[SevenNet-0 (machine-learned potential)] WMoCo3Al3 (space group Pmm2): cell volume V = 107.9 Å³, number of formula units Z = 1, volume per atom = 13.48 Å³
[PET-OMat-S (machine-learned potential)] Hf3ZrPd4Ge4 (space group Pm): cell volume V = 205.6 Å³, number of formula units Z = 1
[r2SCAN meta-GGA] chalcopyrite BeGeP2: cell volume V = 279.5 Å³, number of formula units Z = 4
[SevenNet-l3i5 (machine-learned potential)] Pd5GaAs (space group P4/mmm): cell volume V = 111.4 Å³, number of formula units Z = 1
[DFT (PBEsol)] CaAlSiH (space group P3m1): cell volume V (Z = 1) = 66.88 Å³, volume per atom = 16.72 Å³
[r2SCAN meta-GGA] Rh3Zn (space group P4/mmm): cell volume V = 54.43 Å³, number of formula units Z = 1
[DFT (PBEsol)] CdZnS2 (space group P3m1): cell volume V = 87.71 Å³, number of formula units Z = 1
[r2SCAN meta-GGA] ZrIr2Au (space group P4/mmm): cell volume V (Z = 1) = 64.86 Å³, volume per atom = 16.21 Å³